rhombohedral Zr2Mo2C3 (zirconium molybdenum carbide) (No. 166) was studied in r2SCAN, from the optical spectrum, where its plasma energy of the free electrons equals 4.96 eV.

hexagonal Ti6CSe2 (No. 189) was studied in r2SCAN, from the optical spectrum, where its plasma energy of the free electrons equals 2.18 eV.